Calculated properties

Task: estimate the r2SCAN+U result for trigonal HgMnGe₂Te₂O₁₂ in P3̄, trigonal.
Answer: K_0 136 GPa

Q: What does SOGGA give for tetragonal CaSnN₂ in I4̄2d, tetragonal (remark: without LO-TO splitting)?
A: The highest-frequency Γ mode without LO–TO splitting is 650 cm⁻¹.

Q: What does r2SCAN meta-GGA give for monoclinic Ca₃UP₄ in P2/c, monoclinic?
A: The density of states effective mass for electrons is 7.0 m_0, the effective DOS N_c (T = 300 K) is 4.7e+20 per cm³, the CB1–CB2 separation is 0.04 eV, the m_h* is 3.8 m_0, the hole DOS mass m_dh is 7.8 m_0 and the N_v at 300 K is 5.4e+20 per cm³.

Q: What does r2SCAN meta-GGA give for MnPdTiSe4 in Cm?
A: The volume dependence of the magnetic moment, ∂ln m/∂ln V is 0.56 and the bulk modulus B is 60.5 GPa.

Q: What does r2SCAN meta-GGA give for orthorhombic YAuAl₂ in Cmcm, orthorhombic?
A: The bare conduction-electron plasma energy E_p is 3.63 eV, the minimum Drude plasma frequency over polarization directions is 3.49 eV, the lowest plasmon energy is 14.42 eV, the solar-weighted absorptance of an optically thick sample is 45 %, the visible transmittance T_vis at a film thickness of 10 nm is 16 % and the hyperbolic bandwidth is 0.00 eV.

Task: estimate the vdW-DF2 result for trigonal MgInFeCl₆ in P312, trigonal.
Answer: density of electronic states g(E) within roughly 0.2 eV on either side of the Fermi level 0.848 states/eV per atom, near-E_F spin polarization -57.30 % and maximum local spin moment 3.572 μ_B

Task: estimate the r2SCAN+rVV10 result for commensurate CDW 1T-tantalum diselenide in P1̄, triclinic.
Answer: N_5d(E_F) of Ta in states/(eV·Ta atom) 0.38 and N_4p(E_F) of Se in states/(eV·Se atom) 0.076

Task: estimate the HSE06 hybrid DFT result for the (100) surface of YBiCu2O2S2 in P4mm (ending in YCuOS over BiCuOS, from the bulk band edges).
Answer: conduction band minimum below the vacuum level 3.40 eV

Task: estimate the r2SCAN meta-GGA result for a neutral vacant cobalt site (Va(Co)) in cubic CoFeRh₄S₈ in F4̄3m, cubic (μ_Co at the Co-rich limit).
Answer: E_f (unrelaxed) 1.38 eV and net magnetic moment change Δμ 5 μ_B

Q: What does r2SCAN with HSE06 band edges give for titanium on the calcium site (Ti(Ca)) in monoclinic Ca₂Ti₃O₈ in C2/m, monoclinic (at the defect's most favorable μ limit) (remark: further charges may be stable)?
A: The defect formation energy E^f for a mid-gap Fermi level is -2.35 eV.

Q: What does r2SCANh give for tetragonal In₃₁MoO₃₂ in P4mm, tetragonal (remark: the magnetic order is undecided)?
A: The max. atomic moment is 1.55 μ_B and the J_s is 0.03 T.

Q: What does r2SCAN meta-GGA give for rhombohedral Sc₂Zr₃Zn₂ in R3m, rhombohedral?
A: The bare conduction-electron plasma energy E_p is 1.48 eV, the minimum Drude plasma frequency over polarization directions is 1.12 eV, the lowest plasmon energy is 14.26 eV, the solar-weighted absorptance of an optically thick sample is 40 %, the visible transmittance T_vis at a film thickness of 10 nm is 16 % and the hyperbolic bandwidth is 0.00 eV.

Q: What does r2SCAN meta-GGA give for orthorhombic Ba₂Y(CO₃)₂F₃ in Pbcn, orthorhombic?
A: The maximum phonon frequency is 1588 cm⁻¹, the ω_LO,max at Γ is 1588 cm⁻¹, the average phonon frequency is 442 cm⁻¹, the Debye temperature Θ_D based on the mean phonon frequency ⟨ω⟩ is 848 K, the widest phononic band gap is 315 cm⁻¹ and the zero-point energy is 82.2 meV/atom.

Task: estimate the r2SCAN+rVV10 result for the Sb₂Te₃(0001) (R3̄m)/Al₂O₃(0001) (R3̄c) interface.
Answer: interfacial work of separation 0.424 J/m^2, minimum interfacial distance 3.00 Å and dipole potential step across the interface -0.717 eV

Q: What does HSE06 hybrid DFT give for hafnium-site molybdenum (Mo(Hf)) in amorphous O₀.₄₅₄₅Hf₀.₁₈₁₈Si₀.₁₈₁₈N₀.₁₈₁₈ (site average) (remark: this method failed its lab check in oxides; a learned potential made the glass)?
A: The (2+/+) thermodynamic transition level above the valence band edge is 1.01 eV, the (2+/+) thermodynamic transition level below the conduction band edge is 3.38 eV, the (+/0) thermodynamic transition level above the valence band edge is 1.81 eV, the donor ionization energy (+/0) is 2.58 eV, the acceptor ionization energy (0/−) is 2.83 eV and the (0/−) thermodynamic transition level below the conduction band edge is 1.56 eV.

Q: What does derived from AMSET without the carriers' screening of phonons (r2SCAN's bands fitted to HSE06's, with spin-orbit coupling), and from the phonons' Boltzmann equation (r2SCAN+rVV10) give for Sr3P4 in Fdd2?
A: The maximum p-type thermoelectric figure of merit at 600 K (κ_L scaled from 300 K) is 0.332.

As measured, GaAs (F-43m) has a defect level below the conduction band of 5.82 meV (for Sn, donor, Ga site) and a defect level below the conduction band of 0.006 eV (for Sn, shallow donor).
Task: estimate the r2SCAN with HSE06 band edges result for gallium-site tin (Sn(Ga)) in wurtzite gallium(III) arsenide in P6₃mc, hexagonal.
Answer: (+/0) thermodynamic transition level above the valence band edge 1.34 eV and donor ionization energy (+/0) 0.01 eV

Task: estimate the r2SCAN meta-GGA result for K2NiF4-type strontium orthostannate in I4/mmm, tetragonal (under uniaxial strain of -1% in the [110] direction).
Answer: volume 14.9 Å3/atom

Task: estimate the r2SCAN meta-GGA result for a neutral vacant silver site (Va(Ag)) in tetragonal AgBSe₂ in I4̄2d, tetragonal (μ_Ag at the Ag-rich limit).
Answer: E_f (unrelaxed) 0.57 eV

Q: What does r2SCAN+rVV10 shifted to the HSE06 gap give for RbK2BAs2 in C2/c?
A: The refractive index n_b at 589 nm is 2.08, the principal refractive index at 589 nm (axis inclined 48° to c) is 2.09 and the index of refraction at 27° to the a-axis for a wavelength of 589 nm is 3.19.

Q: What does r2SCAN+rVV10 give for P4/ncc Sr3SiO5(101) on Fm-3m SrSe(100)?
A: The interfacial work of separation is 0.82 J/m^2, the minimum interfacial distance is 2.35 Å and the dipole potential step across the interface is -0.28 eV.

Task: estimate the DFT (PBEsol) result for monoclinic Al₂Cu in C2/c, monoclinic.
Answer: density of electronic states g(E) within roughly 0.2 eV on either side of the Fermi level 0.336 states/eV per atom, intraband plasma frequency ω_p (isotropic average) 9.238 eV and directionally averaged resistivity–mean free path product 6.922 10⁻¹⁶ Ω m²

Q: What does r2SCAN meta-GGA give for monoclinic GaAl₂(PO₄)₃ in C2, monoclinic?
A: The modulus of elasticity in shear is 31.8 GPa, the modulus of elasticity is 73.9 GPa, the Poisson's coefficient ν is 0.16, the density is 2.93 g/cc, the bulk modulus B is 36.0 GPa and the universal elastic anisotropy (A_U) is 0.70.

Task: estimate the r2SCAN+rVV10 result for rhombohedral Ge₃As₂Se₆ in R3̄m, rhombohedral.
Answer: average atomic basin volume of germanium from Bader analysis 17.3 Å^3, average atomic basin volume of arsenic from Bader analysis 18.2 Å^3 and average atomic basin volume of selenium from Bader analysis 26.4 Å^3